First-principles data

Q: What does r2SCAN give for Au2PdSb2Sn2 in C2/m?
A: The elastic stiffness constant C44 is 27.7 GPa, the elastic stiffness constant C55 is 33.6 GPa, the elastic stiffness constant C66 is 28.6 GPa, the elastic stiffness constant C15 is -11.0 GPa, the elastic stiffness constant C25 is -2.9 GPa and the elastic stiffness constant C35 is -2.7 GPa.

Q: What does r2SCAN give for MnGe in P63/mmc?
A: The elastic stiffness constant C11 is 115 GPa, the elastic stiffness constant C12 is 77.6 GPa, the elastic stiffness constant C13 is 77.9 GPa, the elastic stiffness constant C33 is 149 GPa and the elastic stiffness constant C44 is 98.4 GPa.

Q: What does r2SCAN give for AgSnTb in P6_3mc?
A: The elastic stiffness constant C11 is 148 GPa, the elastic stiffness constant C12 is 70.2 GPa, the elastic stiffness constant C13 is 41.1 GPa, the elastic stiffness constant C33 is 120 GPa and the elastic stiffness constant C44 is 53.7 GPa.

Task: estimate the r2SCAN+U result for Tb2Co(SO4)2(TeO3)2 in P-1.
Answer: elastic stiffness constant C44 39.5 GPa, elastic stiffness constant C55 40.2 GPa, elastic stiffness constant C66 25.2 GPa, elastic stiffness constant C14 7.6 GPa, elastic stiffness constant C15 -12.6 GPa and elastic stiffness constant C16 18.2 GPa

Task: estimate the r2SCAN result for Tl2Ta2(HP5O16)(PO4)2 in P21/m.
Answer: elastic stiffness constant C46 0.3 GPa

Task: estimate the r2SCAN result for La2Ni9Si in Cmmm.
Answer: elastic stiffness constant C44 61.5 GPa, elastic stiffness constant C55 75.8 GPa and elastic stiffness constant C66 45.5 GPa

Q: What does r2SCAN+rVV10 give for F6O2Rh in P-1?
A: The elastic stiffness constant C34 is -3.7 GPa, the elastic stiffness constant C35 is -4.0 GPa and the elastic stiffness constant C36 is 1.2 GPa.

Q: What does r2SCAN give for C2GeInTi4 in P-6m2?
A: The elastic stiffness constant C11 is 307 GPa, the elastic stiffness constant C12 is 80.1 GPa, the elastic stiffness constant C13 is 72.7 GPa, the elastic stiffness constant C33 is 290 GPa and the elastic stiffness constant C44 is 108 GPa.

Q: What does r2SCAN give for Ag3Al4Zn in Pmn2_1?
A: The elastic stiffness constant C11 is 121 GPa, the elastic stiffness constant C12 is 76.5 GPa, the elastic stiffness constant C13 is 75.5 GPa, the elastic stiffness constant C22 is 185 GPa, the elastic stiffness constant C23 is 79.5 GPa and the elastic stiffness constant C33 is 115 GPa.

Q: What does r2SCAN give for Ga7InSn2 in Cmmm (remark: elastically unstable)?
A: The elastic stiffness constant C44 is -1.4 GPa, the elastic stiffness constant C55 is 5.4 GPa and the elastic stiffness constant C66 is 2.3 GPa.

Q: What does r2SCAN+U give for CaMn2SbO4 in C2/c?
A: The elastic stiffness constant C11 is 247 GPa, the elastic stiffness constant C12 is 120 GPa, the elastic stiffness constant C13 is 82.0 GPa, the elastic stiffness constant C22 is 186 GPa, the elastic stiffness constant C23 is 70.8 GPa and the elastic stiffness constant C33 is 131 GPa.

Task: estimate the r2SCAN result for NbNi2Pd in Pmmn.
Answer: elastic stiffness constant C11 365 GPa, elastic stiffness constant C12 148 GPa, elastic stiffness constant C13 150 GPa, elastic stiffness constant C22 367 GPa, elastic stiffness constant C23 163 GPa and elastic stiffness constant C33 355 GPa

Q: What does r2SCAN give for Y8CoCu2 in C2/m?
A: The elastic stiffness constant C44 is 31.8 GPa, the elastic stiffness constant C55 is 14.2 GPa, the elastic stiffness constant C66 is 33.9 GPa, the elastic stiffness constant C15 is 0.0 GPa, the elastic stiffness constant C25 is -0.5 GPa and the elastic stiffness constant C35 is -5.7 GPa.

Task: estimate the r2SCAN result for La2RuSn4 in Amm2.
Answer: elastic stiffness constant C11 114 GPa, elastic stiffness constant C12 42.2 GPa, elastic stiffness constant C13 53.0 GPa, elastic stiffness constant C22 120 GPa, elastic stiffness constant C23 54.3 GPa and elastic stiffness constant C33 88.7 GPa

Task: estimate the r2SCAN result for P4PdSr3 in Immm.
Answer: elastic stiffness constant C44 40.1 GPa, elastic stiffness constant C55 27.1 GPa and elastic stiffness constant C66 18.4 GPa

Q: What does r2SCAN give for Ta3FeB7 in Cmcm?
A: The elastic stiffness constant C44 is 211 GPa, the elastic stiffness constant C55 is 226 GPa and the elastic stiffness constant C66 is 209 GPa.

Q: What does r2SCAN give for Al3Cu3Sc2Zr in Amm2?
A: The elastic stiffness constant C11 is 132 GPa, the elastic stiffness constant C12 is 101 GPa, the elastic stiffness constant C13 is 103 GPa, the elastic stiffness constant C22 is 192 GPa, the elastic stiffness constant C23 is 51.0 GPa and the elastic stiffness constant C33 is 192 GPa.

Q: What does r2SCAN give for InPt2Ti in Pmmn?
A: The elastic stiffness constant C44 is 37.2 GPa, the elastic stiffness constant C55 is 30.3 GPa and the elastic stiffness constant C66 is 51.5 GPa.

Q: What does r2SCAN give for FeGe2Y6 in P-62m?
A: The elastic stiffness constant C11 is 111 GPa, the elastic stiffness constant C12 is 32.1 GPa, the elastic stiffness constant C13 is 47.6 GPa, the elastic stiffness constant C33 is 86.8 GPa and the elastic stiffness constant C44 is 50.5 GPa.

Task: estimate the r2SCAN+rVV10 result for AgBaLaSTe2 in Cmcm.
Answer: elastic stiffness constant C11 77.7 GPa, elastic stiffness constant C12 30.7 GPa, elastic stiffness constant C13 25.7 GPa, elastic stiffness constant C22 65.0 GPa, elastic stiffness constant C23 30.3 GPa and elastic stiffness constant C33 89.9 GPa

Task: estimate the r2SCAN+rVV10 result for SSb2 in P-3m1.
Answer: elastic stiffness constant C11 95.9 GPa, elastic stiffness constant C12 35.5 GPa, elastic stiffness constant C13 25.4 GPa, elastic stiffness constant C33 28.9 GPa, elastic stiffness constant C44 26.6 GPa and elastic stiffness constant C14 -13.9 GPa

Q: What does r2SCAN give for Eu3LiO4 in Pnma?
A: The elastic stiffness constant C11 is 189 GPa, the elastic stiffness constant C12 is 64.0 GPa, the elastic stiffness constant C13 is 64.0 GPa, the elastic stiffness constant C22 is 198 GPa, the elastic stiffness constant C23 is 44.6 GPa and the elastic stiffness constant C33 is 167 GPa.

Q: What does r2SCAN give for Ti4GaAs in P4/mcc?
A: The elastic stiffness constant C11 is 231 GPa, the elastic stiffness constant C12 is 87.1 GPa, the elastic stiffness constant C13 is 79.5 GPa, the elastic stiffness constant C33 is 257 GPa, the elastic stiffness constant C44 is 114 GPa and the elastic stiffness constant C66 is 83.0 GPa.

Q: What does r2SCAN give for AlBaF6In in P3m1?
A: The elastic stiffness constant C11 is 90.4 GPa, the elastic stiffness constant C12 is 52.0 GPa, the elastic stiffness constant C13 is 30.2 GPa, the elastic stiffness constant C33 is 55.3 GPa, the elastic stiffness constant C44 is 19.5 GPa and the elastic stiffness constant C14 is -1.5 GPa.

Q: What does r2SCAN give for Ti2WCu in P4/mmm?
A: The elastic stiffness constant C11 is 235 GPa, the elastic stiffness constant C12 is 156 GPa, the elastic stiffness constant C13 is 113 GPa, the elastic stiffness constant C33 is 217 GPa, the elastic stiffness constant C44 is 59.5 GPa and the elastic stiffness constant C66 is 56.9 GPa.

Task: estimate the r2SCAN result for Ca2Pd3Sn in R-3m.
Answer: elastic stiffness constant C11 144 GPa, elastic stiffness constant C12 50.2 GPa, elastic stiffness constant C13 67.3 GPa, elastic stiffness constant C33 176 GPa, elastic stiffness constant C44 25.3 GPa and elastic stiffness constant C14 8.0 GPa

Task: estimate the r2SCAN result for CsCd(NO2)3 in R3.
Answer: elastic stiffness constant C15 -0.5 GPa

Task: estimate the r2SCAN+U result for spinel manganese(IV) oxide.
Answer: elastic stiffness constant C11 185 GPa, elastic stiffness constant C12 75.9 GPa and elastic stiffness constant C44 94.0 GPa

Q: What does r2SCAN give for NaO4PbRb3 in P2_1/c?
A: The elastic stiffness constant C11 is 54.4 GPa, the elastic stiffness constant C12 is 22.6 GPa, the elastic stiffness constant C13 is 23.9 GPa, the elastic stiffness constant C22 is 48.9 GPa, the elastic stiffness constant C23 is 23.1 GPa and the elastic stiffness constant C33 is 65.9 GPa.

Task: estimate the r2SCAN result for Ba3C3IrN3 in P6_3/m.
Answer: elastic stiffness constant C11 92.2 GPa, elastic stiffness constant C12 54.5 GPa, elastic stiffness constant C13 22.0 GPa, elastic stiffness constant C33 116 GPa and elastic stiffness constant C44 16.0 GPa

Q: What does r2SCAN give for CaPd5As2 in Immm?
A: The elastic stiffness constant C11 is 143 GPa, the elastic stiffness constant C12 is 86.4 GPa, the elastic stiffness constant C13 is 93.9 GPa, the elastic stiffness constant C22 is 236 GPa, the elastic stiffness constant C23 is 104 GPa and the elastic stiffness constant C33 is 158 GPa.

Task: estimate the r2SCAN result for MoNi2Pt2 in C2/m.
Answer: elastic stiffness constant C11 404 GPa, elastic stiffness constant C12 226 GPa, elastic stiffness constant C13 173 GPa, elastic stiffness constant C22 358 GPa, elastic stiffness constant C23 221 GPa and elastic stiffness constant C33 391 GPa